Simulation summary

r2SCAN gives MgMnPd2 (P4/mmm) a cell volume V (Z = 1) of 61.08 Å³.